According to PET-OMAD-S (machine-learned potential), HfMoCN (P31m) has a cell volume (Z = 3) of 140.2 Å³ and a volume per atom of 11.68 Å³. According to rev-vdW-DF2, YZnSn (P63/mmc) has a cell volume of 274.6 Å³, a number of atoms in the cell of 12 and a volume per atom of 22.88 Å³. According to HSEsol, CaHgO2 (R-3m) has a cell volume (hexagonal axes, 12 atoms) of 202.0 Å³. According to PBEsol, Ga2Al3P5 (Cm) has a cell volume of 406.6 Å³, a number of atoms in the cell of 20 and a volume per atom of 20.33 Å³. At the PBEsol level, Pb3ZrTi2O9 (Cmmm) shows a cell volume (Z = 2) of 384.3 Å³. According to PET-OMat-S (machine-learned potential), HgMgSeTe (P4/mmm) has a cell volume of 103.0 Å³, a number of atoms in the cell of 4 and a volume per atom of 25.74 Å³. At the PET-OMat-S (machine-learned potential) level, Ti3Ir (Immm) shows a cell volume (Z = 2) of 126.2 Å³ and a volume per atom of 15.78 Å³. At the PBE level, Ce4AuCdCu2 (Pmmm) shows a cell volume (Z = 1) of 180.8 Å³ and a volume per atom of 22.60 Å³. According to PBEsol, SrNiOTe (Cmcm) has a cell volume of 330.0 Å³, a number of atoms in the cell of 16 and a volume per atom of 20.63 Å³. At the PBEsol level, CuAu-I GaAlAs2 shows a cell volume of 92.00 Å³ and a number of formula units Z of 1. At the r2SCAN level, Hf2Ru (I4/mmm) shows a cell volume (Z = 2) of 110.2 Å³. At the PBEsol level, AuAg7InGa (Pm) shows a cell volume (Z = 1) of 172.4 Å³ and a volume per atom of 17.24 Å³. At the r2SCAN+rVV10 level, AgAl3As2Se2 (P-4m2) shows a cell volume (Z = 1) of 188.3 Å³. At the r2SCAN level, AuIr(SO4)2 (C2/m) shows a cell volume of 337.9 Å³ and a number of formula units Z of 2. According to PBEsol, D03 triiron aluminide has a cell volume of 181.5 Å³, a number of atoms in the cell of 16 and a volume per atom of 11.34 Å³. At the PBEsol level, Sr2CuFeO3Se (P4/nmm) shows a cell volume (Z = 2) of 240.0 Å³. At the MACE-MPA-0+D3(BJ) (machine-learned potential) level, Cs2PbSe3 (C2/m) shows a cell volume of 958.9 Å³ and a number of atoms in the cell of 24. According to SevenNet-0 (machine-learned potential), Cd4MgS3Se2 (Cm) has a cell volume of 541.3 Å³, a number of formula units Z of 2 and a volume per atom of 27.06 Å³. According to r2SCAN, L12 TaRh3 has a cell volume of 57.93 Å³, a number of atoms in the cell of 4 and a volume per atom of 14.48 Å³. According to r2SCAN+rVV10, Cs4MoO5 (I-4) has a cell volume of 543.4 Å³ and a number of atoms in the cell of 20. According to OFR2, B2 VMn has a cell volume of 23.02 Å³, a number of formula units Z of 1 and a volume per atom of 11.51 Å³. According to MACE-MPA-0 (machine-learned potential), B2 PdCu has a cell volume of 27.62 Å³ and a number of atoms in the cell of 2. According to MACE-MPA-0 (machine-learned potential), V9Mo (C2/m) has a cell volume (Z = 2) of 270.8 Å³. According to PBEsol, Ca2SiS4 (Ama2) has a cell volume of 612.6 Å³ and a number of formula units Z of 4. According to r2SCAN+rVV10, NaHf3Pd5 (P4/nmm) has a cell volume (18 atoms) of 329.9 Å³. At the PBEsol level, Hf3Ru3BiAs2 (P3) shows a cell volume of 153.3 Å³ and a number of atoms in the cell of 9. At the r2SCAN+rVV10 level, Cs3Y3ZrSe8 (R-3m) shows a cell volume (hexagonal axes, Z = 3) of 1482 Å³. According to PBE, Ce2RuAlO6 (I4/m) has a cell volume of 229.9 Å³ and a number of formula units Z of 2. At the SevenNet-l3i5 (machine-learned potential) level, Au2PdCuIn2 (P-4m2) shows a cell volume of 125.1 Å³, a number of atoms in the cell of 6 and a volume per atom of 20.84 Å³. At the PBEsol level, Si2GeSn (Cm) shows a cell volume of 383.4 Å³ and a number of formula units Z of 4. At the r2SCAN level, ZrFe5Ge (Cmcm) shows a cell volume of 372.7 Å³, a number of formula units Z of 4 and a volume per atom of 13.31 Å³. According to PBEsol, Zn2SSe (P-4m2) has a cell volume of 82.88 Å³ and a number of formula units Z of 1.